{"formula": "NdNi2Ge2", "sg": "I4/mmm", "xc": "r2SCAN", "unit-cell volume [Å³]": 166.7, "number of formula units Z": 2}
{"formula": "cubic TiV2Rh", "sg": "F-43m, No. 216", "xc": "r2SCAN", "unit cell volume [Å³]": 226.4, "number of formula units Z": 4}